First-principles data

Q: What does r²SCAN+U give for monoclinic Ba3MgMo2O9 [No. 5]?
A: The hull distance is 12 meV/atom and the crystallographic density D_x is 6.34 g/cm^3.

Q: What does DFT (r2SCAN) give for orthorhombic Cu6ScZr [No. 25]?
A: The modulus of the zirconium nuclear quadrupole coupling e²Qq/h is 17.8 MHz and the highest ν_NQR(Zr) is 5.23 MHz.